Simulation summary

At the r2SCAN level, Sc₂Pt₂In (P4/mbm, No. 127) (along: 1 0 0) shows a theoretical tensile strength of 11.7 GPa and a tensile strain at maximum stress of 24 %. According to r2SCAN, Ru₂VSb (Fm3̄m, No. 225) (along: 1 1 1) has a theoretical tensile strength of 24.3 GPa and a tensile strain at maximum stress of 16 %.